Calculated properties

formula	space group	case	functional	result
MgIn2Se4 (magnesium indium selenide)	I-42m	-	DFT-PBEsol	wavenumber of the lowest-lying optical phonon at the Brillouin zone centre (negative if imaginary) 62.53 cm⁻¹; isotropic average of the lattice thermal conductivity tensor at 300 K 4.524 W m-1 K-1; lattice thermal conductivity κ_⊥ (normal to c) at 300 K 5.061 W m-1 K-1; κ_L along the c axis at 300 K 3.448 W m-1 K-1; direction-averaged lattice contribution to the thermal conductivity at 300 K with every element isotopically pure 4.592 W m-1 K-1
LaY3Pd4O10	Pm	-	DFT-PBEsol	wavenumber of the lowest-lying optical phonon at the Brillouin zone centre (negative if imaginary) 106.1 cm⁻¹; one-third of the trace of the high-frequency dielectric tensor 7.475; isotropically averaged refractive index n(λ → ∞) 2.734
Heusler Co2FeGe	-	ε_[110] = +1.2%, uniaxial	SevenNet-0 (machine-learned potential)	wavenumber of the lowest-lying optical phonon at the Brillouin zone centre (negative if imaginary) 85.52 cm⁻¹
solid hydrogen peroxide (HO)	P41212	+1.6% biaxial strain in the (110) plane	DFT (LDA)	wavenumber of the lowest-lying optical phonon at the Brillouin zone centre (negative if imaginary) 126.8 cm⁻¹
ZnMg4O5	Immm	biaxial ε_∥ = -3%, (010) plane	DFT-PBEsol	wavenumber of the lowest-lying optical phonon at the Brillouin zone centre (negative if imaginary) 163.8 cm⁻¹; isotropic average of the lattice thermal conductivity tensor at 300 K 21.23 W m-1 K-1; direction-averaged lattice contribution to the thermal conductivity at 300 K with every element isotopically pure 22.09 W m-1 K-1
Ti3Co	Immm	+4.5% shear strain between [100] and [001]	DFT-PBEsol	wavenumber of the lowest-lying optical phonon at the Brillouin zone centre (negative if imaginary) 143.4 cm⁻¹
AlCuNi2	I4/mmm	biaxial ε_∥ = +0.5%, (001) plane	DFT-PBEsol	wavenumber of the lowest-lying optical phonon at the Brillouin zone centre (negative if imaginary) 196.3 cm⁻¹
SnGaRh2Y	P4/nmm	-	MACE-MPA-0 (machine-learned potential)	wavenumber of the lowest-lying optical phonon at the Brillouin zone centre (negative if imaginary) -60.35 cm⁻¹
PdNb	Pmma	-	DFT-HSE06	wavenumber of the lowest-lying optical phonon at the Brillouin zone centre (negative if imaginary) 45.31 cm⁻¹
Cs2SrMg2S4	C2/m	+1.6% biaxial strain in the (001) plane, other dimensions held	MACE-MPA-0+D3(BJ) (machine-learned potential)	wavenumber of the lowest-lying optical phonon at the Brillouin zone centre (negative if imaginary) 37.71 cm⁻¹
As5P	-	sheet	DFT-PBEsol	wavenumber of the lowest-lying optical phonon at the Brillouin zone centre (negative if imaginary) -56.27 cm⁻¹
ReWS3Te	P3m1	shear strain of +1.12% between the [0001] and [1-100] directions	r2SCAN+D3(BJ)	wavenumber of the lowest-lying optical phonon at the Brillouin zone centre (negative if imaginary) 20.93 cm⁻¹
LaBr2I	R-3m	-	rVV10	wavenumber of the lowest-lying optical phonon at the Brillouin zone centre (negative if imaginary) 36.55 cm⁻¹
L12 TaCo3	Pm-3m	-	PET-MAD-S 1.6 (machine-learned potential)	wavenumber of the lowest-lying optical phonon at the Brillouin zone centre (negative if imaginary) 176.9 cm⁻¹
pyrite-type ZnSe2	Pa-3	-	DFT-PBEsol	wavenumber of the lowest-lying optical phonon at the Brillouin zone centre (negative if imaginary) 52.32 cm⁻¹; isotropic average of the lattice thermal conductivity tensor at 300 K 1.605 W m-1 K-1; direction-averaged lattice contribution to the thermal conductivity at 300 K with every element isotopically pure 1.611 W m-1 K-1
LaAsS2	Cm	-	DFT-r2SCAN	wavenumber of the lowest-lying optical phonon at the Brillouin zone centre (negative if imaginary) 50.56 cm⁻¹
HfZr2Co3Zn3In3	Imm2	+1.5% biaxial strain in the (001) plane	DFT-r2SCAN	wavenumber of the lowest-lying optical phonon at the Brillouin zone centre (negative if imaginary) 41.27 cm⁻¹
NiTiP	P6_3/mmc	-	DFT-PBEsol	wavenumber of the lowest-lying optical phonon at the Brillouin zone centre (negative if imaginary) 103.5 cm⁻¹; ρ_ph(300 K) in the ab plane 84.30 μΩ-cm; phonon resistivity ρ_ph parallel to c at T = 300 K 59.44 μΩ-cm; λ_ep 0.971; electronic mean free path ℓ at 300 K 1.800 nm
Ti8Fe2ZnCd	I4/mmm	+1.5% uniaxial strain along [001], other dimensions held	DFT-r2SCAN	wavenumber of the lowest-lying optical phonon at the Brillouin zone centre (negative if imaginary) 104.0 cm⁻¹
RhB	P63/mmc	-	HISS	wavenumber of the lowest-lying optical phonon at the Brillouin zone centre (negative if imaginary) 218.1 cm⁻¹
Al3GaSb2Bi2	Fmm2	-3% uniaxial strain along [010], other dimensions held	CAM-B3LYP+SOC	wavenumber of the lowest-lying optical phonon at the Brillouin zone centre (negative if imaginary) 63.77 cm⁻¹
Ni3Ba	R-3m	-	DFT-r2SCAN	wavenumber of the lowest-lying optical phonon at the Brillouin zone centre (negative if imaginary) 45.48 cm⁻¹
InBiSb2Se6	R3m	-	r2SCAN+D3(BJ)	wavenumber of the lowest-lying optical phonon at the Brillouin zone centre (negative if imaginary) 17.09 cm⁻¹
Zr2ScMg	Pmm2	-	DFT-PBEsol	wavenumber of the lowest-lying optical phonon at the Brillouin zone centre (negative if imaginary) 106.1 cm⁻¹; λ_ep 0.525; electronic mean free path ℓ at 300 K 2.909 nm
GaV2C	R-3m	-	DFT-HSE06	wavenumber of the lowest-lying optical phonon at the Brillouin zone centre (negative if imaginary) 129.9 cm⁻¹
WMg3As3	Cmcm	-	DFT-PBEsol	wavenumber of the lowest-lying optical phonon at the Brillouin zone centre (negative if imaginary) -68.20 cm⁻¹
Au2Pd3Hf	Cmmm	-	SevenNet-l3i5 (machine-learned potential)	wavenumber of the lowest-lying optical phonon at the Brillouin zone centre (negative if imaginary) 74.20 cm⁻¹
SnGe	Imm2	-	DFT-r2SCAN	wavenumber of the lowest-lying optical phonon at the Brillouin zone centre (negative if imaginary) 37.34 cm⁻¹
PdTaS2	P-6m2	-	DFT-PBEsol	wavenumber of the lowest-lying optical phonon at the Brillouin zone centre (negative if imaginary) 82.24 cm⁻¹; ρ_ph(300 K) in the ab plane 69.43 μΩ-cm; phonon resistivity ρ_ph parallel to c at T = 300 K 70.74 μΩ-cm; λ_ep 0.720; electronic mean free path ℓ at 300 K 3.000 nm
In5Ga2Sb7	R3m	-	DFT-PBEsol	wavenumber of the lowest-lying optical phonon at the Brillouin zone centre (negative if imaginary) 20.53 cm⁻¹; isotropic average of the lattice thermal conductivity tensor at 300 K 8.136 W m-1 K-1; lattice thermal conductivity κ_⊥ (normal to c) at 300 K 8.573 W m-1 K-1; κ_L along the c axis at 300 K 7.262 W m-1 K-1; direction-averaged lattice contribution to the thermal conductivity at 300 K with every element isotopically pure 8.188 W m-1 K-1
CdScAlSe3Te	P1	-	DFT-r2SCAN	wavenumber of the lowest-lying optical phonon at the Brillouin zone centre (negative if imaginary) 50.24 cm⁻¹; one-third of the trace of the high-frequency dielectric tensor 6.081; isotropically averaged refractive index n(λ → ∞) 2.466
Pb5Sb2OTe	P4/mmm	-	N12	wavenumber of the lowest-lying optical phonon at the Brillouin zone centre (negative if imaginary) -99.68 cm⁻¹